Formula; Symmetry; Functional; Result
C₈H₁₄N₆S₂Zn; P-1, No. 2; r2SCAN+rVV10 shifted to the HSE06 gap; "n(589 nm) at 47° from c 1.67; refractive index at 589 nm for light polarized at 46° to b 2.08; principal refractive index at 589 nm (40° from a) 2.69"
Na₂UB₂O₇; C2/c, No. 15; r2SCAN shifted to the HSE06 gap; "principal refractive index at 589 nm (5° from a) 1.71; index of refraction for b-polarized light (589 nm) 1.78; refractive index n for 589 nm light polarised almost normal to the a–b plane 1.80"